Formula & Symmetry & Case & Functional & Volume [Å³/atom] \\
\hline
Ga5Al3Te3Se5 & P3m1 & at 2 GPa & HSE06+D3 & 25.4 \\